AgPrSb2 in P4/nmm / DFT-r2SCAN / temperature coefficient of resistivity at 300 K: 0.35 % per K / electrical resistivity at 77 K: 4.8 μΩ-cm / ρ_wire (8 nm, 300 K, best of three axes): 41 μΩ-cm / 300 K current-weighted mean free path of conduction electrons: 11 nm / Drude relaxation time at 300 K: 9.5 fs / electronic thermal conductivity LσT at 300 K (Wiedemann–Franz): 30 W/(m·K)
Ti3C2 MXene in P63/mmc / DFT-r2SCAN / perceptual lightness L*: 74 / CIE 1976 a* coordinate: 5 / CIELAB b* (+ yellow, − blue): 4 / chroma C*: 6
zirconium tin carbide MAX phase in P63/mmc / PBEsol + SOC / ρ (I ∥ a) at 300 K: 15 μΩ-cm / electrical resistivity along the c axis at 300 K: 29 μΩ-cm
TiPrLiO4 in P4/nmm / r2SCAN shifted to the HSE06 gap / refractive index perpendicular to the c axis at 589 nm: 2.09 / RI at 589 nm (along c): 2.12
GaBiO3 in Amm2 / DFT-r2SCAN / crystal density: 7.89 g cm⁻³ / atomisation energy per atom: 4.38 eV atom⁻¹
niobium arsenide (101) deposited on YAG(110) / r2SCAN+rVV10 / closest atomic contact across the interface: 1.83 Å / potential step due to the interface dipole: 0.96 eV
molybdenum trioxide (100)/holmium oxide (100) heterostructure / r2SCAN+rVV10 with HSE06 band edges (remark: 4f levels left out) / ΔE_v (film relative to the substrate): -0.04 eV / ΔE_c (film relative to the substrate): -2.38 eV
a-Ag15Sb21Se8Te56 / r2SCAN+rVV10 (remark: a learned potential made the glass; this method failed its lab check; its conductivities tend to be low) / Allen-Feldman thermal conductivity at 300 K: 0.174 W/(m·K) / α(300 K): 0.135 mm²/s
TbN in Fm-3m, at 600 K / DFT-r2SCAN / heat-carrier mean free path (median): 7.9 nm / median v_g of heat-carrying phonons: 2.9 km/s / median τ_ph (heat carriers): 3.1 ps
SnP4 in P21/c, electron transport / r2SCAN + SOC (remark: The undoped crystal's own electrons and holes change the coefficient by 10 μV/K or more up to 10²¹ per cm³ at 300 K, up to 10²¹ at 600 K and up to 10²¹ at 900 K, and the second set's often at heavier doping and lower temperature too. Those values hang on the overlap, and on giving electrons and holes the same relaxation time. r2SCAN can close a real gap. HSE06 gives these bands no gap) / peak τ-scaled power factor σS²/τ at 300 K: 13 ×10¹⁰ W/(m K² s) / peak τ-scaled power factor σS²/τ at 600 K: 25 ×10¹⁰ W/(m K² s) / peak τ-scaled power factor σS²/τ at 900 K: 23 ×10¹⁰ W/(m K² s)
o-terbium manganite / revPBE (remark: of the electrons alone, at long wavelengths) / index of refraction: 2.69 / birefringence Δn: 0.192
Sn3In2Pd3 in R-3m / SOGGA11 / density of states N(E) averaged over approximately E_F ± 0.2 eV: 0.387 states/eV per atom